Computed values

Nb2Co5Ir in I4/mmm was studied in PBEsol, where its density of states within about 0.4 eV of the Fermi energy equals 0.984 states/eV per atom, its ω<sub>max</sub>(Γ) of the simulation cell equals 277.9 cm^-1 and its formation energy referenced to the Pm-3m phases of NbIr<sub>3</sub> and NbCo<sub>3</sub> equals 15.54 meV/atom.
InCuAsO<sub>4</sub> in #82 was studied in r2SCAN (remark: doubtful: two programs disagree under PBEsol), where its c lattice constant equals 5.865 Å.
Within r2SCAN, Cu2Sb-type MnAlGe (remark: metallic, and in good metals electrons carry most of the heat) is found to have a Wiedemann–Franz estimate of the electron thermal conductivity in PBEsol at 300 K of 17 W/m·K, a Pugh's ductility index (B/G) of 1.53, a longitudinal wave velocity of 5.98 km s⁻¹, a transverse acoustic velocity of 3.53 km s⁻¹, a mean sound speed of 3.92 km s⁻¹, a θ<sub>D</sub> of 474 K and a κ<sub>L</sub>,min of 1.2 W/m·K.
Interstitial K in HfO2 in Pca21 was studied in DD-RSH-CAM (remark: further charges may be stable), where its E(+/0) - E<sub>VBM</sub> equals 5.50 eV and its E<sub>CBM</sub> - E(+/0) equals 1.69 eV.
ordered BaIn<sub>1.5</sub>Ga<sub>2.5</sub> in #115 was studied in r2SCAN, where its ⟨V<sub>Bader</sub>⟩(Ba) equals 27.8 Å3, its ⟨V<sub>Bader</sub>⟩(In) equals 27.8 Å3 and its ⟨V<sub>Bader</sub>⟩(Ga) equals 23.0 Å3.
The (110) face of BaYAg<sub>2</sub> in #123 (5.3 Å film) was studied in r2SCAN, where its density of states within about 0.2 eV of the Fermi energy equals 1.049 states/eV per atom.
ZrW<sub>2</sub> in #227 was studied in PBEsol, where its theoretical density equals 13.99 g/cc, its decomposition energy (negative if stable) equals -134 meV/atom and its N(E<sub>F</sub>) equals 0.43 per eV per atom. In the lab, ZrW2 (Fd-3m) shows a density of 14.31 g/cm³ (Cu2Mg type).
LaFe in R-3m was studied in HSE06, where its density of states within about 0.2 eV of the Fermi energy equals 0.712 states/eV per atom and its degree of spin polarisation around E<sub>F</sub> equals -11.36 %.